Computed values

Within r²SCAN+rVV10, Ba2SrIn2As4 in C2/m, No. 12 is found to have a nearest neighbours (In–As) of 2.59 Å, a nearest neighbours (Sr–As) of 3.15 Å and a nearest neighbours (Ba–As) of 3.34 Å.
ordered Ba0.5Sr0.25Ca0.25Se in P2/m, No. 10 was studied in r²SCAN+rVV10, where its nearest neighbours (Ca–Se) equals 3.06 Å, its nearest neighbours (Sr–Se) equals 3.12 Å and its nearest neighbours (Ba–Se) equals 3.23 Å.
Within DFT-r2SCAN, Y3Mg3IrPd2 in P-62m, No. 189 is found to have a nearest neighbours (Mg–Ir) of 2.72 Å, a nearest neighbours (Mg–Pd) of 2.84 Å and a nearest neighbours (Y–Ir) of 2.95 Å.
Within r²SCAN+rVV10, Bi2Te2Cl in C2/m, No. 12 is found to have a nearest neighbours (Bi–Te) of 2.97 Å and a nearest neighbours (Bi–Cl) of 3.06 Å.